Simulation summary

MgCdHgZnS₄ (Pm, #6) by DSH+SOC => calculated E_g (direct) 2.865 eV